Calculated properties

Task: estimate the r2SCAN result for cubic dizirconium carbide.
Answer: cell volume (48 atoms) 838.1 Å³